{"formula": "PtNiO₃", "sg": "R3̄", "case": "temperature: 300", "xc": "Boltzmann equation in r2SCAN+U", "mean fractional linewidth ⟨Γ/ω⟩ at T = 300 K from the r2SCAN+U phonon Boltzmann equation [%]": 0.75, "wave-like tunneling fraction of the lattice thermal conductivity at 300 K from the Boltzmann transport equation with r2SCAN+U [%]": 0.64}